r2SCAN+rVV10 run on WTaTe4 (Cm, #8) finished: Ta 5d orbital occupancy per atom = 4.1, centre of gravity of the occupied Ta 5d states with respect to the Fermi energy = -2.41 eV, W 5d orbital occupancy per atom = 5.1, centre of gravity of the occupied W 5d states with respect to the Fermi energy = -2.46 eV, Te 5s orbital occupancy per atom = 1.8, centre of gravity of the occupied Te 5s states with respect to the Fermi energy = -11.36 eV